PdGe64 [R-3m] by r2SCAN meta-GGA => cell volume V (hexagonal axes) 4436 Å³, number of formula units Z 3, volume per atom 22.75 Å³
RbK2Cu3P2 [R-3m] by HSE06 hybrid DFT => cell volume V (hexagonal axes) 587.0 Å³, number of atoms in the cell 24
Janus SnSSe by r2SCAN+rVV10 => unit-cell volume (Z = 1) 73.95 Å³
Fe2Co3Zn [Cmmm, No. 65] by r2SCAN meta-GGA => unit cell volume 138.4 Å³, number of atoms in the cell 12, volume per atom 11.53 Å³